DFT results

DFT (r2SCAN) predicts that Hf6Pb4B3 (space group R-3m) has a unit-cell volume (hexagonal axes, 39 atoms) of 783.9 Å³.

r2SCAN+rVV10 gives Mn5PtAs2 (space group Amm2, orthorhombic) a volume of the conventional unit cell of 249.0 Å³ and a number of formula units Z of 2.

r2SCAN+rVV10 gives La2ZnO4 (space group I4/mmm, tetragonal) a cell volume (Z = 2) of 202.8 Å³ and a volume per atom of 14.49 Å³.

DFT (r2SCAN) gives NaTaSe2 (space group P63/mmc, hexagonal) a volume of the unit cell of 161.3 Å³ and a number of formula units Z of 2.

DFT (r2SCAN) gives Pb3Hf2TiO9 (space group Pm) (remark: doubtful) a unit-cell volume (15 atoms) of 205.6 Å³.

DFT (r2SCAN) gives Sn3SSe2 (space group Immm) a unit-cell volume (12 atoms) of 313.9 Å³ and a volume per atom of 26.16 Å³.

PET-OMat-S (machine-learned potential) gives La2Ru2Zn (space group Immm, orthorhombic) a cell volume V of 217.5 Å³ and a number of atoms in the cell of 10.

DFT (r2SCAN) predicts that epsilon-Ag3Sn (space group Pmmn, orthorhombic) has a cell volume of 150.6 Å³ and a number of formula units Z of 2.

DFT (PBEsol) predicts that marcasite-type FeP2 (space group Pnnm) has a volume of the conventional unit cell (6 atoms) of 73.69 Å³.

DFT (r2SCAN) gives Ta2V3Mn (space group R-3m) a volume of the conventional unit cell (hexagonal axes, 18 atoms) of 259.5 Å³.

DFT (PBE) gives beryllium silicon nitride (space group P-6m2, hexagonal) a volume of the unit cell of 38.97 Å³ and a number of formula units Z of 1.

DFT (PBEsol) predicts that Ti3Zn5 (space group Pmmm, orthorhombic) has a cell volume (8 atoms) of 116.6 Å³ and a volume per atom of 14.58 Å³.